{"formula": "CdKAs", "sg": "P4/nmm", "case": "evaluated at temperature T = 300 K", "xc": "r2SCAN+rVV10", "lattice thermal conductivity (a) [W/(m K)]": 2.5, "lattice thermal conductivity (b) [W/(m K)]": 2.5, "lattice thermal conductivity (c) [W/(m K)]": 1.3}
{"formula": "FeCaSbO5", "sg": "C2/c", "xc": "r2SCAN+U", "electron mass (at 5° from c) [m_e]": 1.5, "electron mass (at 5° from the normal to the bc plane) [m_e]": 2.9, "electron mass (along b) [m_e]": 12}